We ran GW (G₀W₀@r²SCAN) on SnSe5 (C2/m) and found that its theoretical band gap is 0.81 eV. When Ag1 Co1 Pd6 (P4/mmm) is calculated with r2SCAN, the net magnetization is 0.00 μB/atom. We ran HSE06 on Ta at an interstitial site in zinc telluride (F4̄3m) and found that its (+/2+) defect level above the top of the valence band is 1.40 eV, its (+/2+) defect level below the bottom of the conduction band is 0.92 eV, its (0/+) defect level above the top of the valence band is 1.93 eV and its (0/+) defect level below the bottom of the conduction band is 0.39 eV. We ran mBJ on GeSe2 (I-42d) and found that its average electron effective mass is 0.81 m0. We ran HSE06 on Hg7 S2 Se2 Te3 (C2/m) and found that its theoretical band gap is 0.00 eV. We ran r²SCAN+rVV10 on C₁₀H₈Br₄N₂Pt (Pc) and found that its electron DOS effective mass is 4.5 m0, its effective density of states at the conduction band edge at 300 K is 2.4e+20 cm⁻³, its E_CB2 − E_CB1 is 0.00 eV, its effective mass (holes) is 3.8 m0, its hole density-of-states effective mass is 5.0 m0 and its Nv at 300 K is 2.8e+20 cm⁻³. We ran r2SCAN on Mo5 Ti1 (C2/m) and found that its ħω_p is 6.02 eV, its root mean square (RMS) electron velocity on the Fermi surface is 6.26 ×10⁵ m/s, its ρλ is 9.32 ×10⁻¹⁶ Ω m², its lowest Drude plasma frequency is 5.87 eV, its highest plasma frequency ωp in any direction is 6.27 eV and its ρ × λ (best axis) is 8.77 ×10⁻¹⁶ Ω m². When P on Si's site in Zr3SiO8 (I-42m) is calculated with r²SCAN with HSE06 band edges (remark: further charges may be stable), the (0/+) defect level above the top of the valence band is 4.84 eV and the (0/+) defect level below the bottom of the conduction band is 0.81 eV. When Al5 As4 In2 P3 (R3m) (external pressure of 2 GPa) is calculated with PBEsol, the mh* (harmonic average over directions) is 0.250 m0. When Fe3 Zn2 (P1̄) is calculated with r2SCAN, the DOS(EF) is 0.43 per eV per atom. When Ca2 O6 Sr1 W1 (R3) is calculated with r2SCAN, the εs is 14.4. We ran r2SCAN on ZnPtRh2O6 (Cmmm) and found that its real part of the dielectric function at 633 nm is 6.9 and its imaginary permittivity ε″ at 633 nm is 2.2. We ran r²SCAN+rVV10 on Ag(111) on a BaMg₂As₂(101̄1) substrate, lattice match 3 and found that its shortest interfacial contact distance is 2.60 angstrom and its potential step due to the interface dipole is 1.60 eV. We ran mBJ on Au2 La1 O4 Y1 (P6̄m2) (2:2 superlattice) (remark: doubtful) and found that its mh* (harmonic average over directions) is 3.224 m0. When ScPt2Zn4 (P42/mnm) is calculated with r2SCAN, the unscreened intraband plasma energy is 5.02 eV, the unscreened plasma energy (minimum over polarisation directions) is 4.52 eV, the ħω of the lowest plasmon is 12.36 eV, the plasmonic figure of merit −ε′/ε″ at 633 nm is 0.39, the αs (opaque sample) is 37 % and the light transmittance τv of a 10 nm layer is 28 %. We ran r²SCAN+rVV10 on Cs1 Rb1 Te3 Ti1 (C2/m) and found that its average net Bader charge per Cs atom is 0.79 e, its average net Bader charge per Rb atom is 0.80 e, its average net Bader charge per Ti atom is 1.49 e and its average net Bader charge per Te atom is -1.03 e. When Li2U3O7(PO4)2 (I41/amd) is calculated with r2SCAN, the εs is 8.1. When B2 O4 Pt1 (C2/c) is calculated with r²SCAN+rVV10, the atomic volume is 8.9 Å³/atom. When CoGe(100) deposited on SiC(110) (F4̄3m) is calculated with r²SCAN+rVV10 with HSE06 band edges (remark: this method failed a lab check: a barrier's change between two metals on one substrate), the n-type Schottky barrier is 0.493 eV and the p-type Schottky barrier is 1.73 eV. When hole transport in Ca1 Ge1 O5 Ti1 (C2/c) is calculated with r²SCAN with spin–orbit coupling, the absolute Seebeck coefficient S(T = 300 K) at doping level N = 1e+18 cm⁻³ is 728 μV K⁻¹, the absolute Seebeck coefficient S(T = 300 K) at doping level N = 1e+19 cm⁻³ is 530 μV K⁻¹, the absolute Seebeck coefficient S(T = 300 K) at doping level N = 1e+20 cm⁻³ is 334 μV K⁻¹ and the absolute Seebeck coefficient S(T = 300 K) at doping level N = 1e+21 cm⁻³ is 154 μV K⁻¹. When Cu1 Pd3 Te1 (P2₁/m) is calculated with r2SCAN, the average Bader volume per Pd atom is 16.3 Å^3, the average Bader volume per Cu atom is 11.6 Å^3 and the average Bader volume per Te atom is 19.0 Å^3. When Zr2NbCo2 (Immm) is calculated with PBEsol, the E_f is -0.27 eV atom⁻¹. When a substitutional Al impurity at the Zn site in Cu2 S1 Se3 Sn1 Zn1 (P1) (in the growth regime where the defect forms most readily) is calculated with r²SCAN with HSE06 band edges, the energy of defect formation with the Fermi level at the gap centre is 0.51 eV. When Sr3Zn9Al2 (Immm) is calculated with r2SCAN, the elastic stiffness C11 is 118 GPa, the elastic stiffness C12 is 48.1 GPa, the elastic stiffness C13 is 25.6 GPa, the elastic stiffness C22 is 38.3 GPa, the elastic stiffness C23 is 46.5 GPa and the elastic stiffness C33 is 90.8 GPa. When H6 K2 Li1 N3 (P4₂/m) is calculated with r2SCAN, the electron polaron coupling constant α is 4.24, the polaron binding energy E_pol (electron) is 175 meV, the electron polaron mass is 1.4 m0 and the average LO phonon energy is 39 meV. When Y2NbRu5Si2 (P4/mbm) is calculated with r2SCAN, the number of 3p electrons per silicon atom in filled states is 2.6 and the centre of gravity of the occupied Si 3p states with respect to the Fermi energy is -4.07 eV. We ran r2SCAN on As1 At1 Li6 S5 (P1) and found that its [111] hole mass is 1.6 m0, its effective mass of holes at an angle of 2° to [11̄0] is 2.2 m0 and its mh* (21° from c*) is 2.8 m0. When Ruddlesden–Popper Sr₄Cr₃O₁₀ is calculated with r²SCAN+U, the average Bader volume per Sr atom is 15.4 Å^3, the average Bader volume per Cr atom is 6.6 Å^3 and the average Bader volume per O atom is 12.1 Å^3. When Cu3 Mn3 Te8 (R3̄m) is calculated with r2SCAN, the Fermi-level density of states g(EF) in the presence of SOC is 0.53 per eV per atom. When Ge1 Pd4 Sc2 Si1 (Amm2) is calculated with r2SCAN, the E_f is -0.89 eV atom⁻¹. We ran HSE06 on Cd2 Hg2 S5 Zn1 (R3m) (+0.75% isotropic strain within the (0001) plane) (remark: without LO-TO splitting) and found that its top zone-centre optical mode is 319 cm⁻¹. We ran r2SCAN on beta-zinc tetraborate and found that its electron polaron coupling constant α is 1.90, its polaron binding energy E_pol (electron) is 207 meV, its electron polaron mass is 0.98 m0, its Fröhlich α (holes) is 2.87, its hole polaron stabilization energy is 316 meV and its polaron-renormalised hole mass is 2.8 m0.